Calculated properties

Task: estimate the r2SCAN+rVV10 result for NbOICl2 (space group #5).
Answer: ΔE_hull 0.0 meV atom⁻¹, E_coh 4.46 eV per atom, density 3.96 g/cm³ and E_form (SOC) -1.721 eV per atom

Task: estimate the HSE06+D3(BJ) result for TiNbSe4 (space group P2/m) (-1% biaxial strain in the (001) plane).
Answer: lowest zone-center optical phonon frequency (negative if imaginary) 127.2 cm^-1

Q: What does r2SCAN shifted to the HSE06 gap give for TcK3O5 (space group #152)?
A: The long-wavelength limit of the optical refractive index n_∞ is 1.94, the optical dielectric constant is 3.77, the n at 589 nm is 2.04, the long-wavelength refractive-index anisotropy is 0.021, the 589 nm birefringence is 0.026 and the Abbe number is 12.

Task: estimate the r2SCAN+rVV10 result for the neutral point defect V_{Te} in AgSrBa2AsTe2 (space group #194) (μ_Te at the Te-rich limit).
Answer: E_f 4.41 eV

Q: What does r2SCAN meta-GGA give for CuNiSr2N (space group #123)?
A: The average Bader volume of Sr is 19.1 Å3, the average Bader volume of Ni is 19.5 Å3, the average Bader volume of Cu is 29.7 Å3 and the average Bader volume of N is 14.2 Å3.

Q: What does DD-RSH-CAM give for O vacancy in Li6Ho(BO3)3 (space group P21/c) (site 4e at 0.41 0.55 0.32) (remark: 4f levels left out)?
A: The (2+/+) charge transition level above the VBM is 4.93 eV, the (2+/+) charge transition level below the CBM is 4.19 eV, the (+/0) charge transition level above the VBM is 5.26 eV, the (+/0) charge transition level below the CBM is 3.86 eV, the (0/-) charge transition level above the VBM is 8.04 eV and the (0/-) charge transition level below the CBM is 1.08 eV.

Q: What does r2SCAN+rVV10 shifted to the HSE06 gap give for GaPSe4 (space group #14)?
A: The theoretical onset energy in excess of the band gap E_g is 0.65 eV, the energy at which direct absorption first reaches 10 per micrometre is 3.29 eV, the α_direct at λ = 589 nm is 0.00 per μm and the maximum theoretical PV efficiency for a 0.5-micrometer-thick absorber (direct absorption only) is 6.8 %.

Task: estimate the r2SCAN+rVV10 result for orthorhombic perovskite yttrium scandate (100) on top of face-centered cubic rhodium(110) (remark: an idealized interface; this method failed its lab check).
Answer: clamped-ion interfacial 1/C -0.5 m²/F and clamped-ion EOT penalty -0.2 angstrom

Q: What does r2SCAN meta-GGA give for Al4CON2 (space group #121)?
A: The lattice thermal conductivity along the most conductive direction at 300 K (BTE, r2SCAN) is 88.99 W/(m K).

Q: What does r2SCAN+rVV10 give for PuNBr (space group P4/nmm)?
A: The magnetic moment on the plutonium atom is 3.71 μB and the magnetic moment on the bromine atom is -0.03 μB.

Task: estimate the HSE06 hybrid DFT result for InHg2CuSe4 (space group #8).
Answer: theoretical E_g (direct) 0.24 eV, theoretical band gap with SOC 0.19 eV and theoretical SOC-corrected minimum direct gap 0.19 eV

Task: estimate the r2SCAN meta-GGA result for Sc3Zr3NiTe2 (space group P-62m).
Answer: modulus of elasticity in shear 62.2 GPa, Young's modulus (Y) 155 GPa, Poisson ratio (ν) 0.24, density 6.32 g/cm³, bulk modulus B 101 GPa and universal anisotropy factor A_U 0.18